Simulation summary

r²SCAN run on CaLaPd4Ga2 in P-6m2 finished: optical dielectric constant (real part, 633 nm) = -5.1, ε″(633 nm) = 8.2
r²SCAN+rVV10 run on monoclinic Sr4P2O in P2_1/m, no. 11 finished: Vzz at the O nucleus = 1.04 ×10²¹ V/m², O quadrupolar asymmetry parameter ηQ = 0.56, O NQCC (absolute value) = 0.646 MHz, highest nuclear quadrupole resonance frequency of oxygen = 0.184 MHz
r²SCAN+rVV10 run on rhombohedral SrGa2Br6 in R3, no. 146 finished: ΔEf = -1.36 eV per atom
r²SCAN with spin–orbit coupling run on trigonal Pd3V2S8 in P-3m1, no. 164, mobile electrons (remark: The undoped crystal's own electrons and holes change the coefficient by 10 μV/K or more up to 10¹⁸ per cm³ at 900 K, and the second set's often at heavier doping and lower temperature too. Those values hang on the gap, and on giving electrons and holes the same relaxation time. r2SCAN usually makes a gap too narrow. HSE06 gives these bands a gap of 1.71 eV) finished: thermopower at 900 K for a doping level of 1e+18 cm⁻³ = -429 μV/K, thermopower at 900 K for a doping level of 1e+19 cm⁻³ = -492 μV/K, thermopower at 900 K for a doping level of 1e+20 cm⁻³ = -304 μV/K, thermopower at 900 K for a doping level of 1e+21 cm⁻³ = -124 μV/K
r²SCAN run on orthorhombic ScRhAl in Imma, no. 74 finished: elastic stiffness constant C44 = 60.7 GPa, elastic stiffness constant C55 = 76.3 GPa, elastic stiffness constant C66 = 55.8 GPa
r²SCAN+rVV10 run on rhombohedral Cs4PbBr6 finished: constant-volume specific heat capacity at 298 K = 0.223 J g⁻¹ K⁻¹
r²SCAN run on triclinic Na6AuF12 in P-1, no. 2 finished: E_above_hull = 49 meV atom⁻¹, cohesive energy of the solid = 3.27 eV per atom, ρ = 3.62 g/cm³, DFT+SOC formation energy = -2.207 eV per atom
PET-OMat-S (machine-learned potential) run on monoclinic La4Ga3Si5 in Cm, no. 8 finished: K0 = 69 GPa
r²SCAN run on rhombohedral Zr2Au2Zn15 in R-3m, no. 166 finished: Vzz at the Zr nucleus = -1.33 ×10²¹ V/m², Zr quadrupolar asymmetry parameter ηQ = 0.00, Zr NQCC (absolute value) = 5.65 MHz, highest nuclear quadrupole resonance frequency of zirconium = 1.69 MHz
OFR2 run on tetragonal Na2Bi2O2SSe in P4mm, no. 99, +0.75% [001] uniaxial strain finished: strain energy = 0.098 meV atom⁻¹, uniaxial stress (+ tensile, − compressive) = 0.562 GPa
r²SCAN run on zinc-blende MnS finished: Mn RMS displacement per axis at 298 K = 0.122 Å, S RMS displacement per axis at 298 K = 0.115 Å
r²SCAN run on hexagonal Y3IrCu2Al3 (10-10) in P-62m, no. 189, terminated by Y over Cu finished: azimuthally averaged tensile surface stress = 0.7 N/m
r²SCAN run on tetragonal Sr2Ga7Al in P-4m2, no. 115 finished: C_abs/V of a small sphere in water (400–700 nm) = 9.5 μm²/μm³, C_abs/V of a small sphere in water (700–1350 nm) = 4.8 μm²/μm³
r²SCAN shifted to the HSE06 gap run on rhombohedral Rb3Tl3GeO8 in R-3m, no. 166 finished: real part of the refractive index at 589 nm with the electric field perpendicular to c = 2.17, refractive index at 589 nm for light polarized along c = 1.98
r²SCAN and r²SCAN+rVV10 run on trigonal Na3InCl6 in P-31c, no. 163 finished: ε(0) = 5.4
r²SCAN run on tetragonal K2PtH4 in P4_2/mnm, no. 136 finished: Pt–H nearest-neighbor distance = 1.65 Å, K–H nearest-neighbor distance = 2.82 Å